- ZnSeO3 [Pnma]: r2SCAN vibrational contribution to the entropy at 50 K 7.5 J/(mol K), vibrational contribution to the entropy at 100 K 28.5 J/(mol K), vibrational contribution to the entropy at 200 K 72.0 J/(mol K), vibrational contribution to the entropy at 298 K 107.5 J/(mol K), vibrational contribution to the entropy at 600 K 183.0 J/(mol K), vibrational contribution to the entropy at 1000 K 244.0 J/(mol K) [expt.: ZnSeO3 (phase not stated): standard entropy 23.5 cal/(mol K) (298 K)]
- ZnBeSe2 [I-42d]: r2SCAN vibrational contribution to the entropy at 50 K 11.2 J/(mol K), vibrational contribution to the entropy at 100 K 36.8 J/(mol K), vibrational contribution to the entropy at 200 K 81.2 J/(mol K), vibrational contribution to the entropy at 298 K 114.4 J/(mol K), vibrational contribution to the entropy at 600 K 179.2 J/(mol K), vibrational contribution to the entropy at 1000 K 228.8 J/(mol K)
- In2SiF6 [Fmmm]: r2SCAN+rVV10 vibrational contribution to the entropy at 50 K 49.5 J/(mol K), vibrational contribution to the entropy at 100 K 108.0 J/(mol K), vibrational contribution to the entropy at 200 K 195.3 J/(mol K), vibrational contribution to the entropy at 298 K 261.9 J/(mol K), vibrational contribution to the entropy at 600 K 400.5 J/(mol K), vibrational contribution to the entropy at 1000 K 510.3 J/(mol K)
- β-RbCuC2: r2SCAN vibrational contribution to the entropy at 50 K 26.4 J/(mol K), vibrational contribution to the entropy at 100 K 55.6 J/(mol K), vibrational contribution to the entropy at 200 K 98.0 J/(mol K), vibrational contribution to the entropy at 298 K 128.0 J/(mol K), vibrational contribution to the entropy at 600 K 187.6 J/(mol K), vibrational contribution to the entropy at 1000 K 234.4 J/(mol K)
- MnSnTe2 [R-3m]: r2SCAN+rVV10 vibrational contribution to the entropy at 50 K 34.4 J/(mol K), vibrational contribution to the entropy at 100 K 85.2 J/(mol K), vibrational contribution to the entropy at 200 K 149.2 J/(mol K), vibrational contribution to the entropy at 298 K 188.0 J/(mol K), vibrational contribution to the entropy at 600 K 256.8 J/(mol K), vibrational contribution to the entropy at 1000 K 307.6 J/(mol K)
- LaCrO4F [C2/m]: r2SCAN vibrational contribution to the entropy at 50 K 21.0 J/(mol K), vibrational contribution to the entropy at 100 K 58.1 J/(mol K), vibrational contribution to the entropy at 200 K 121.8 J/(mol K), vibrational contribution to the entropy at 298 K 171.5 J/(mol K), vibrational contribution to the entropy at 600 K 274.4 J/(mol K), vibrational contribution to the entropy at 1000 K 358.4 J/(mol K)
- CaMgAg [Pnma]: r2SCAN vibrational contribution to the entropy at 50 K 15.0 J/(mol K), vibrational contribution to the entropy at 100 K 44.1 J/(mol K), vibrational contribution to the entropy at 200 K 87.3 J/(mol K), vibrational contribution to the entropy at 298 K 115.2 J/(mol K), vibrational contribution to the entropy at 600 K 166.5 J/(mol K), vibrational contribution to the entropy at 1000 K 204.6 J/(mol K)
- Cs3Sr2PaS6 [C2/m]: r2SCAN+rVV10 vibrational contribution to the entropy at 50 K 76 J/(mol K), vibrational contribution to the entropy at 100 K 186 J/(mol K), vibrational contribution to the entropy at 200 K 354 J/(mol K), vibrational contribution to the entropy at 298 K 464 J/(mol K), vibrational contribution to the entropy at 600 K 667 J/(mol K), vibrational contribution to the entropy at 1000 K 820 J/(mol K)
- Mn5O8 [C2/m]: r2SCAN+U vibrational contribution to the entropy at 50 K 8 J/(mol K), vibrational contribution to the entropy at 100 K 38 J/(mol K), vibrational contribution to the entropy at 200 K 121 J/(mol K), vibrational contribution to the entropy at 298 K 204 J/(mol K), vibrational contribution to the entropy at 600 K 394 J/(mol K), vibrational contribution to the entropy at 1000 K 550 J/(mol K)
- Sr2PdHfO6 [P2_1/c]: r2SCAN vibrational contribution to the entropy at 50 K 15 J/(mol K), vibrational contribution to the entropy at 100 K 60 J/(mol K), vibrational contribution to the entropy at 200 K 152 J/(mol K), vibrational contribution to the entropy at 298 K 225 J/(mol K), vibrational contribution to the entropy at 600 K 379 J/(mol K), vibrational contribution to the entropy at 1000 K 501 J/(mol K)
- Nb4Ni2N [Fd-3m]: r2SCAN vibrational contribution to the entropy at 50 K 9.8 J/(mol K), vibrational contribution to the entropy at 100 K 48.3 J/(mol K), vibrational contribution to the entropy at 200 K 126.0 J/(mol K), vibrational contribution to the entropy at 298 K 184.1 J/(mol K), vibrational contribution to the entropy at 600 K 297.5 J/(mol K), vibrational contribution to the entropy at 1000 K 384.3 J/(mol K)
- AgZnIrF6 [P-31c]: r2SCAN vibrational contribution to the entropy at 50 K 34.2 J/(mol K), vibrational contribution to the entropy at 100 K 87.3 J/(mol K), vibrational contribution to the entropy at 200 K 180.9 J/(mol K), vibrational contribution to the entropy at 298 K 252.9 J/(mol K), vibrational contribution to the entropy at 600 K 396.9 J/(mol K), vibrational contribution to the entropy at 1000 K 508.5 J/(mol K)
- YNiSi3 [Cmmm]: r2SCAN vibrational contribution to the entropy at 50 K 5.5 J/(mol K), vibrational contribution to the entropy at 100 K 29.5 J/(mol K), vibrational contribution to the entropy at 200 K 81.5 J/(mol K), vibrational contribution to the entropy at 298 K 122.5 J/(mol K), vibrational contribution to the entropy at 600 K 203.0 J/(mol K), vibrational contribution to the entropy at 1000 K 265.5 J/(mol K)
- orthorhombic EuI2 [Pbca]: r2SCAN+rVV10 vibrational contribution to the entropy at 50 K 39.3 J/(mol K), vibrational contribution to the entropy at 100 K 81.6 J/(mol K), vibrational contribution to the entropy at 200 K 130.5 J/(mol K), vibrational contribution to the entropy at 298 K 159.9 J/(mol K), vibrational contribution to the entropy at 600 K 212.1 J/(mol K), vibrational contribution to the entropy at 1000 K 250.2 J/(mol K)
- Zr2FePdSb2 [I-42d]: r2SCAN vibrational contribution to the entropy at 50 K 14.4 J/(mol K), vibrational contribution to the entropy at 100 K 58.8 J/(mol K), vibrational contribution to the entropy at 200 K 138.6 J/(mol K), vibrational contribution to the entropy at 298 K 192.6 J/(mol K), vibrational contribution to the entropy at 600 K 294.0 J/(mol K), vibrational contribution to the entropy at 1000 K 369.6 J/(mol K)
- Li6ZnO4 [P4_2/nmc]: r2SCAN vibrational contribution to the entropy at 50 K 4 J/(mol K), vibrational contribution to the entropy at 100 K 23 J/(mol K), vibrational contribution to the entropy at 200 K 89 J/(mol K), vibrational contribution to the entropy at 298 K 157 J/(mol K), vibrational contribution to the entropy at 600 K 317 J/(mol K), vibrational contribution to the entropy at 1000 K 450 J/(mol K)
- CoGe2 [I4/mcm]: r2SCAN vibrational contribution to the entropy at 50 K 7.8 J/(mol K), vibrational contribution to the entropy at 100 K 30.9 J/(mol K), vibrational contribution to the entropy at 200 K 71.1 J/(mol K), vibrational contribution to the entropy at 298 K 98.4 J/(mol K), vibrational contribution to the entropy at 600 K 149.1 J/(mol K), vibrational contribution to the entropy at 1000 K 186.9 J/(mol K)
- Cd2Si2AsP3 [C2]: r2SCAN vibrational contribution to the entropy at 50 K 28.0 J/(mol K), vibrational contribution to the entropy at 100 K 75.2 J/(mol K), vibrational contribution to the entropy at 200 K 159.2 J/(mol K), vibrational contribution to the entropy at 298 K 224.0 J/(mol K), vibrational contribution to the entropy at 600 K 352.8 J/(mol K), vibrational contribution to the entropy at 1000 K 452.8 J/(mol K)
- YCo2Si2 [I4/mmm]: r2SCAN vibrational contribution to the entropy at 50 K 4.5 J/(mol K), vibrational contribution to the entropy at 100 K 25.0 J/(mol K), vibrational contribution to the entropy at 200 K 74.5 J/(mol K), vibrational contribution to the entropy at 298 K 114.5 J/(mol K), vibrational contribution to the entropy at 600 K 195.0 J/(mol K), vibrational contribution to the entropy at 1000 K 257.0 J/(mol K)
- VO(AsO4) [P2_1/c]: r2SCAN+rVV10 vibrational contribution to the entropy at 50 K 7.0 J/(mol K), vibrational contribution to the entropy at 100 K 28.7 J/(mol K), vibrational contribution to the entropy at 200 K 77.0 J/(mol K), vibrational contribution to the entropy at 298 K 119.7 J/(mol K), vibrational contribution to the entropy at 600 K 217.7 J/(mol K), vibrational contribution to the entropy at 1000 K 300.3 J/(mol K)
- La2CuAlS5 [Cmc2_1]: r2SCAN vibrational contribution to the entropy at 50 K 27.0 J/(mol K), vibrational contribution to the entropy at 100 K 87.3 J/(mol K), vibrational contribution to the entropy at 200 K 195.3 J/(mol K), vibrational contribution to the entropy at 298 K 273.6 J/(mol K), vibrational contribution to the entropy at 600 K 423.0 J/(mol K), vibrational contribution to the entropy at 1000 K 535.5 J/(mol K)
- Hf2ZrN [Cmmm]: r2SCAN vibrational contribution to the entropy at 50 K 10.0 J/(mol K), vibrational contribution to the entropy at 100 K 37.2 J/(mol K), vibrational contribution to the entropy at 200 K 83.2 J/(mol K), vibrational contribution to the entropy at 298 K 116.4 J/(mol K), vibrational contribution to the entropy at 600 K 180.8 J/(mol K), vibrational contribution to the entropy at 1000 K 230.8 J/(mol K)
- Na3AlH6 [P21/c]: r2SCAN vibrational contribution to the entropy at 50 K 11 J/(mol K), vibrational contribution to the entropy at 100 K 43 J/(mol K), vibrational contribution to the entropy at 200 K 103 J/(mol K), vibrational contribution to the entropy at 298 K 151 J/(mol K), vibrational contribution to the entropy at 600 K 266 J/(mol K), vibrational contribution to the entropy at 1000 K 374 J/(mol K)
- CaGe2NbO7 [C2]: r2SCAN vibrational contribution to the entropy at 50 K 15 J/(mol K), vibrational contribution to the entropy at 100 K 56 J/(mol K), vibrational contribution to the entropy at 200 K 142 J/(mol K), vibrational contribution to the entropy at 298 K 216 J/(mol K), vibrational contribution to the entropy at 600 K 376 J/(mol K), vibrational contribution to the entropy at 1000 K 508 J/(mol K)
- KAsOF4 [P21/c]: r2SCAN vibrational contribution to the entropy at 50 K 22.4 J/(mol K), vibrational contribution to the entropy at 100 K 57.4 J/(mol K), vibrational contribution to the entropy at 200 K 119.0 J/(mol K), vibrational contribution to the entropy at 298 K 168.0 J/(mol K), vibrational contribution to the entropy at 600 K 273.7 J/(mol K), vibrational contribution to the entropy at 1000 K 359.1 J/(mol K)
- ZnIn2Se3S [P1]: r2SCAN+rVV10 vibrational contribution to the entropy at 50 K 39.9 J/(mol K), vibrational contribution to the entropy at 100 K 101.5 J/(mol K), vibrational contribution to the entropy at 200 K 196.7 J/(mol K), vibrational contribution to the entropy at 298 K 260.4 J/(mol K), vibrational contribution to the entropy at 600 K 378.7 J/(mol K), vibrational contribution to the entropy at 1000 K 466.9 J/(mol K)
- CuAu3 [Pm-3m]: r2SCAN vibrational contribution to the entropy at 50 K 36.0 J/(mol K), vibrational contribution to the entropy at 100 K 85.6 J/(mol K), vibrational contribution to the entropy at 200 K 148.4 J/(mol K), vibrational contribution to the entropy at 298 K 187.2 J/(mol K), vibrational contribution to the entropy at 600 K 256.4 J/(mol K), vibrational contribution to the entropy at 1000 K 307.2 J/(mol K)
- LaSiO3F [P-62c]: r2SCAN vibrational contribution to the entropy at 50 K 8.4 J/(mol K), vibrational contribution to the entropy at 100 K 30.6 J/(mol K), vibrational contribution to the entropy at 200 K 77.4 J/(mol K), vibrational contribution to the entropy at 298 K 116.4 J/(mol K), vibrational contribution to the entropy at 600 K 202.2 J/(mol K), vibrational contribution to the entropy at 1000 K 273.6 J/(mol K)
- CaCu4P2 [P4_2/mnm]: r2SCAN vibrational contribution to the entropy at 50 K 16.1 J/(mol K), vibrational contribution to the entropy at 100 K 65.8 J/(mol K), vibrational contribution to the entropy at 200 K 154.0 J/(mol K), vibrational contribution to the entropy at 298 K 215.6 J/(mol K), vibrational contribution to the entropy at 600 K 333.2 J/(mol K), vibrational contribution to the entropy at 1000 K 421.4 J/(mol K)
- TiCr2 [Fd-3m]: r2SCAN vibrational contribution to the entropy at 50 K 1.8 J/(mol K), vibrational contribution to the entropy at 100 K 13.2 J/(mol K), vibrational contribution to the entropy at 200 K 44.1 J/(mol K), vibrational contribution to the entropy at 298 K 69.0 J/(mol K), vibrational contribution to the entropy at 600 K 117.9 J/(mol K), vibrational contribution to the entropy at 1000 K 155.4 J/(mol K) [expt.: standard entropy 86.5 J/(mol K) (cubic, 298 K)]
- NbP4O12 [C2/c]: r2SCAN vibrational contribution to the entropy at 50 K 20 J/(mol K), vibrational contribution to the entropy at 100 K 70 J/(mol K), vibrational contribution to the entropy at 200 K 173 J/(mol K), vibrational contribution to the entropy at 298 K 265 J/(mol K), vibrational contribution to the entropy at 600 K 484 J/(mol K), vibrational contribution to the entropy at 1000 K 677 J/(mol K)
- K2AuP [Cmcm]: r2SCAN+rVV10 vibrational contribution to the entropy at 50 K 30.4 J/(mol K), vibrational contribution to the entropy at 100 K 72.4 J/(mol K), vibrational contribution to the entropy at 200 K 130.0 J/(mol K), vibrational contribution to the entropy at 298 K 167.2 J/(mol K), vibrational contribution to the entropy at 600 K 235.6 J/(mol K), vibrational contribution to the entropy at 1000 K 286.0 J/(mol K)